Calculated properties

We ran r²SCANh on monoclinic Li₃Na₅S₈Ti₂ (space group C2/c) and found that its total spin moment is 0.00 μB per formula unit.